DFT results

When NbVO₄ [#26] is calculated with DFT (r2SCAN) (remark: another spin order may be lower), the net magnetic moment is 2.00 μB/formula unit. When Li₂PdTe [#216] is calculated with r2SCAN+rVV10, the total magnetic moment per formula unit is 0.00 μB. We ran r2SCAN+rVV10 on NiHfF₈ [#12] and found that its net magnetic moment per f.u. is 0.00 Bohr magnetons. When SmRh₃ [#221] is calculated with DFT (r2SCAN) (remark: 4f moments left out), the magnetic moment is 0.00 μB/formula unit. When ScTiIn [#63] is calculated with DFT (r2SCAN), the magnetic moment is 0.00 μB/formula unit. We ran DFT (r2SCAN) on MnFe₂As [#123] and found that its total spin moment is 8.8 μB per formula unit. We ran DFT (r2SCAN) on La₃Ge₂Cl [#71] and found that its net moment is 0.00 μB/formula unit. When Hf2WTiO8 [C222] is calculated with DFT (r2SCAN) (remark: another spin order may be lower), the total spin moment is 1.98 μB/formula unit. When Tl₂CrTiCl₆ [#5] is calculated with DFT (r2SCAN), the magnetic moment per formula unit is 0.00 μB. We ran DFT-LDA on Mn₃Al [#225] (remark: not the ground state; doubtful) and found that its total magnetic moment is 0.03 μB per formula unit. We ran rev-vdW-DF2 on Nb5Te2 [I4/mmm] and found that its net magnetic moment is 0.00 μB/formula unit. When Ru2O3(SO4) [P-1] is calculated with r2SCAN+rVV10, the magnetic moment is 0.00 μB/formula unit. When YCoO3 [Pnma] is calculated with DFT (PBE), the magnetic moment per formula unit is 0.00 μB. When VPt₂Se₆ [#12] is calculated with PBE+D3(BJ) (remark: another spin order may be lower), the total magnetic moment is 1.44 μB per formula unit. When CuSO4 [C2/c] is calculated with DFT (PBEsol) (remark: other calculations of this phase find no net moment), the net magnetic moment per f.u. is 1.00 Bohr magnetons. We ran RPBE on MnFe₃Pt₂Ni₂ [#47] (remark: another spin order may be lower) and found that its magnetic moment per formula unit is 14.01 μB.